First-principles data

glassy Zn0.6In0.3W0.1O1.35 | r²SCAN+rVV10 (remark: a learned potential made the glass) | harmonic lattice specific heat C_V at 100 K: 0.195 J/g·K | harmonic lattice specific heat C_V at 150 K: 0.275 J/g·K | harmonic lattice specific heat C_V at 200 K: 0.334 J/g·K | harmonic lattice specific heat C_V at 250 K: 0.377 J/g·K | harmonic lattice specific heat C_V at 300 K: 0.408 J/g·K | harmonic lattice specific heat C_V at 400 K: 0.447 J/g·K